First-principles data

Crystal; Space group; Method; Result
Zr₃Ga₅; Cmcm; DFT (r2SCAN); "unit-cell volume 567.4 Å³; number of atoms in the cell 32"
TiPtIn; P63/mmc; hybrid DFT (HSE06); "unit-cell volume 103.3 Å³; number of formula units Z 2"
PbZrO3; Cm; MS0; "unit-cell volume 292.9 Å³; number of formula units Z 4"
Al2WHfN4; P3m1; DFT (PBEsol); "unit-cell volume 156.7 Å³; number of atoms in the cell 16; volume per atom 9.793 Å³"
InBAl₂Sb₄; I-4; DFT (PBEsol); "unit-cell volume (16 atoms) 433.3 Å³; volume per atom 27.08 Å³"
altaite (PbTe); -; DFT (PBEsol); "unit-cell volume 265.7 Å³; number of atoms in the cell 8; volume per atom 33.21 Å³"
Cs₂HfBr₂Cl₃I; Fmm2; vdW-DF-cx; "unit-cell volume (Z = 4) 1258 Å³; volume per atom 34.94 Å³"
Zr₂S₃OI₄; P1; HSE06+D3; "unit-cell volume 306.4 Å³; number of formula units Z 1"
beta-cristobalite SiO₂; Fd-3m; DFT (LDA); "unit-cell volume 402.7 Å³; number of atoms in the cell 24; volume per atom 16.78 Å³"
fcc Xe; Fm-3m; rVV10; "unit-cell volume 217.4 Å³; number of atoms in the cell 4"
CsKCd2SPo2; Cm; DFT (LDA); "unit-cell volume (14 atoms) 483.8 Å³; volume per atom 34.56 Å³"
Si₃C; R3m; PBE+D3(BJ); unit-cell volume (hexagonal axes, Z = 3) 170.5 Å³
CuAu₅Al; Cmcm; DFT (r2SCAN); "unit-cell volume (28 atoms) 473.2 Å³; volume per atom 16.90 Å³"
Ti₂GeN; P6₃/mmc; SevenNet-l3i5 (machine-learned potential); "unit-cell volume 103.4 Å³; number of atoms in the cell 8"
ZrSiO₄; Cmmm; MACE-MPA-0 (machine-learned potential); unit-cell volume (12 atoms) 126.6 Å³
Cu₂ZnSiTe₃S; Cm; DFT (r2SCAN); unit-cell volume (Z = 2) 386.7 Å³
Ca2MoO4; I4/mmm; DFT (PBEsol); "unit-cell volume (14 atoms) 178.9 Å³; volume per atom 12.78 Å³"
InSn₂Sb; I-42d; DFT (r2SCAN); "unit-cell volume 573.4 Å³; number of formula units Z 4; volume per atom 35.84 Å³"
HfZrLi2; P4mm; r²SCAN+SOC; "unit-cell volume 86.21 Å³; number of atoms in the cell 4; volume per atom 21.55 Å³"
thortveitite-type Y₂Si₂O₇; -; SevenNet-0 (machine-learned potential); "unit-cell volume (22 atoms) 295.7 Å³; volume per atom 13.44 Å³"
Ba₄CaTiNb₂O₁₂; Fd-3m; DFT (r2SCAN); "unit-cell volume 4541 Å³; number of atoms in the cell 320"
LaOsRh₂Si₂; Cmmm; DFT (r2SCAN); unit-cell volume (12 atoms) 200.0 Å³
KS; Immm; AM05; "unit-cell volume 264.7 Å³; number of atoms in the cell 8"
CoPt₃Si₈; Pm-3m; DFT (PBEsol); unit-cell volume (Z = 1) 179.7 Å³
Ni₄GeSi₃; Pm; PET-OMat-S (machine-learned potential); "unit-cell volume (8 atoms) 99.97 Å³; volume per atom 12.50 Å³"
AgIn₂PSe₂; I-4m2; DFT (LDA); unit-cell volume (Z = 2) 308.7 Å³
Ti₆Sn₂O; P-3m1; DFT (r2SCAN); "unit-cell volume (9 atoms) 144.9 Å³; volume per atom 16.10 Å³"
KMg15Zn15GaTe32; P1; HSEsol; "unit-cell volume 1984 Å³; number of atoms in the cell 64"
LaSc₃N₄; I4/mmm; DFT (PBEsol); unit-cell volume (Z = 2) 209.3 Å³
Zr₂GaGe₃; Amm2; DFT (r2SCAN); unit-cell volume (12 atoms) 217.4 Å³
ZrSi3O8; C2; PET-OMat-S (machine-learned potential); unit-cell volume (24 atoms) 441.0 Å³
Ba₆SnSiO₂; P4/mmm; SG4; "unit-cell volume 304.5 Å³; number of formula units Z 1"